First-principles data

Ag1 Y3 (Pnma, No. 62) | r2SCAN meta-GGA | average volume of yttrium atoms by Bader partitioning 25.0 Å^3 | average volume of silver atoms by Bader partitioning 41.3 Å^3
scheelite-type CaZnF₄ | r2SCAN meta-GGA | average volume of calcium atoms by Bader partitioning 11.1 Å^3 | average volume of zinc atoms by Bader partitioning 9.6 Å^3 | average volume of fluorine atoms by Bader partitioning 13.8 Å^3
As4 Ba2 Cu3 Mg1 (P4̄m2, No. 115) | r2SCAN meta-GGA | average volume of barium atoms by Bader partitioning 24.9 Å^3 | average volume of magnesium atoms by Bader partitioning 6.5 Å^3 | average volume of copper atoms by Bader partitioning 15.2 Å^3 | average volume of arsenic atoms by Bader partitioning 26.9 Å^3
La1 Se4 Si1 Tl1 (P2₁, No. 4) | r2SCAN+rVV10 | average volume of thallium atoms by Bader partitioning 31.0 Å^3 | average volume of lanthanum atoms by Bader partitioning 22.0 Å^3 | average volume of silicon atoms by Bader partitioning 7.8 Å^3 | average volume of selenium atoms by Bader partitioning 34.4 Å^3
LaPtIn2 (Cmcm) | r2SCAN meta-GGA | average volume of lanthanum atoms by Bader partitioning 23.1 Å^3 | average volume of platinum atoms by Bader partitioning 26.6 Å^3 | average volume of indium atoms by Bader partitioning 22.7 Å^3
Cu2TiS3 (C2/m) | r2SCAN meta-GGA | average volume of copper atoms by Bader partitioning 12.5 Å^3 | average volume of titanium atoms by Bader partitioning 9.2 Å^3 | average volume of sulfur atoms by Bader partitioning 22.9 Å^3
Pa2Os3Si (R-3m) | r2SCAN meta-GGA | average volume of protactinium atoms by Bader partitioning 18.4 Å^3 | average volume of osmium atoms by Bader partitioning 18.6 Å^3 | average volume of silicon atoms by Bader partitioning 11.5 Å^3
Ca1 Sr2 Te3 (P3̄m1, No. 164) | r2SCAN+rVV10 | average volume of strontium atoms by Bader partitioning 20.4 Å^3 | average volume of calcium atoms by Bader partitioning 15.1 Å^3 | average volume of tellurium atoms by Bader partitioning 51.9 Å^3
Y2RhIn3 (Pmm2) | r2SCAN meta-GGA | average volume of yttrium atoms by Bader partitioning 17.0 Å^3 | average volume of rhodium atoms by Bader partitioning 25.9 Å^3 | average volume of indium atoms by Bader partitioning 27.8 Å^3
Ag3 Cl8 Np1 (R3̄m, No. 166) | r2SCAN+rVV10 | average volume of silver atoms by Bader partitioning 18.5 Å^3 | average volume of neptunium atoms by Bader partitioning 18.0 Å^3 | average volume of chlorine atoms by Bader partitioning 28.5 Å^3
In3 Ni12 Sb1 (P4/mmm, No. 123) | r2SCAN meta-GGA | average volume of nickel atoms by Bader partitioning 12.0 Å^3 | average volume of indium atoms by Bader partitioning 14.1 Å^3 | average volume of antimony atoms by Bader partitioning 16.0 Å^3
Al1 Hf2 Ta1 (P4/mmm, No. 123) | r2SCAN meta-GGA | average volume of hafnium atoms by Bader partitioning 17.1 Å^3 | average volume of tantalum atoms by Bader partitioning 23.0 Å^3 | average volume of aluminum atoms by Bader partitioning 20.7 Å^3